Simulation summary

Compound, Symmetry, Theory, Result
Au2 Li7, P-3m1, DFT (r2SCAN), formation energy -0.35 eV/atom
Al1 Bi1 Cl6, P21/c, r2SCAN+rVV10, quadrupole coupling size (Al) 2.83 MHz; highest NQR line (Al) 0.812 MHz